Calculated properties

[HSE] monoclinic HfO2 (P2_1/c, monoclinic), Ba_Hf–Ca_Hf: pair binding energy for Ba_Hf^2- + Ca_Hf^2- ⇌ (Ba_Hf-Ca_Hf)^4- (> 0 is attractive) = -0.54 eV